1. a-WZr (atomic ratio W:Zr = 75:25): r²SCAN (remark: a learned potential made the glass; some cells are partly ordered; not converged) Seebeck coefficient at 300 K 1.6 μV/K
2. a-W–Ni (61 at.% W and 39 at.% Ni): r²SCAN (remark: a learned potential made the glass; some cells are partly ordered; not converged) Seebeck coefficient at 300 K 1.6 μV/K